Simulation summary

Compound  Space group  Method  Result
Rh3AlC  Pm-3m  r²SCAN  cell volume 64.20 Å³; number of formula units Z 1
VMoGe₄  C2/m  optB88-vdW  unit cell volume (12 atoms) 186.1 Å³
ScPtAs  F4̄3m  r2SCAN+D4  unit cell volume 228.4 Å³; number of formula units Z 4
Ga₅P₃AsSb  R3m  r²SCAN  volume of the conventional unit cell (hexagonal axes) 670.5 Å³; number of formula units Z 3
Ba₂ZnPb  Fm3̄m  PBEsol+SOC  unit cell volume (Z = 4) 560.8 Å³
Al₂PbAs₂S  R3m  r²SCAN  volume of the unit cell (hexagonal axes, Z = 3) 438.1 Å³
BaMg₃C₄N₈  R3̄m  PET-OMAD-S (machine-learned potential)  unit cell volume (hexagonal axes, Z = 3) 616.1 Å³
Ga₂Nb₅O₁₀  Amm2  r²SCAN  volume of the unit cell (34 atoms) 543.7 Å³
NbCoAl₅  P4/mmm  BEEF-vdW  conventional cell volume 108.3 Å³; number of formula units Z 1; volume per atom 15.47 Å³
InPbO₂  P4/mmm  r²SCAN  volume of the unit cell 65.70 Å³; number of atoms in the cell 4
kagome Fe₃Sn₂  -  r2SCAN+D4  volume of the unit cell (hexagonal axes, 30 atoms) 486.3 Å³; volume per atom 16.21 Å³
HfTe  Pnma  r²SCAN  unit-cell volume 192.2 Å³; number of formula units Z 4
MgZn₂O₃  Immm  GGA-PBEsol  unit-cell volume 115.1 Å³; number of atoms in the cell 12
FeF₄  Fdd2  r2SCAN+U+rVV10  cell volume V (Z = 8) 463.2 Å³; volume per atom 11.58 Å³
Ag₂CdSiTe₃S  Cm  HSEsol  unit cell volume 447.0 Å³; number of atoms in the cell 16
NSe₂Cl₃  P2₁/c  r2SCAN+rVV10  cell volume (24 atoms) 592.1 Å³
In₃Ga₃NPSb₄  Pmm2  SOGGA  conventional cell volume (Z = 1) 310.1 Å³
W6Ni16Si7  Fm-3m  GGA-PBE  volume of the unit cell (116 atoms) 1376 Å³; volume per atom 11.86 Å³
NaClF6  R-3  GGA-PBEsol  cell volume V (hexagonal axes, 24 atoms) 310.9 Å³
Y₃TlZnP₄  P4̄3m  WC  unit cell volume (Z = 1) 262.5 Å³
FeCo6Al5  Cmmm  r²SCAN  unit cell volume 273.1 Å³; number of atoms in the cell 24
Ag₄OF₃  C2/m  r²SCAN  conventional cell volume 447.0 Å³; number of formula units Z 4
Co2Rh3Al4  Pmmm  PET-OMat-S (machine-learned potential)  cell volume (9 atoms) 147.8 Å³; volume per atom 16.43 Å³
La3Rh2InGa2  Amm2  r²SCAN  unit cell volume 387.5 Å³; number of atoms in the cell 16